We ran r2SCAN+D4 on RhTeCl (Pmmn) and found that its magnetic moment per atom is 0.0 Bohr magnetons per atom.

We ran r2SCAN+rVV10 on PbSnSeS (Pmn21) and found that its magnetic moment per atom is 0.0 Bohr magnetons per atom.

When (HCl)(AsCl4)(Cl2)Cl (P-1) is calculated with r2SCAN+rVV10, the magnetic moment per atom is 0.0 Bohr magnetons per atom.

When Heusler LiNi2Ge (Fm-3m) is calculated with DFT (r2SCAN), the magnetic moment per atom is 0.0 Bohr magnetons per atom.

We ran DFT (r2SCAN) on KGe3TaO9 (P-6c2) and found that its magnetic moment per atom is 0.0 Bohr magnetons per atom.

When Ba2Sn3O7(OH)2 (P-1) is calculated with r2SCAN+rVV10, the magnetic moment per atom is 0.0 Bohr magnetons per atom.

When MgB2O3F(OH) (P21/c) is calculated with HSE06+D3, the magnetic moment per atom is 0.0 Bohr magnetons per atom.

When strontium fluorosilicate (F-43m) is calculated with DFT (PBE), the magnetic moment per atom is 0.0 Bohr magnetons per atom.